First-principles data

HSE12 predicts that the indium gallium silicide InGa2Si [No. 47] has a calculated bandgap of 0.0 eV.
r2SCAN predicts that Ag5SiO4 [No. 58] has an average net Bader charge per Ag atom of 0.49 e, an average net Bader charge per Si atom of 3.29 e and an average net Bader charge per O atom of -1.43 e.
r2SCAN predicts that VCr2Rh9 intermetallic [No. 123] has a ρλ along the worst axis of 13.5 ×10⁻¹⁶ Ω m².
In the lab, Cu2ZnSiTe4 (tetragonal, I-42m) shows a band gap of 1.47 eV. HSE06 predicts that kesterite-type Cu2ZnSiTe4 has a calculated minimum direct band gap of 1.45 eV and a calculated Eg^SOC of 1.05 eV.